First-principles data

Formula  Symmetry  System  Theory  κL ∥ a (within one 100 nm grain) [W/(m·K)]  Intragranular κ_lat along the b axis (grain size 100 nm) [W/(m·K)]  Lattice thermal conductivity κL of an individual 100 nm crystallite along the c axis [W/(m·K)]
FeSn(BO3)2  P-1, #2  temperature: 300 K  r2SCAN+U  9.8  9.3  6.4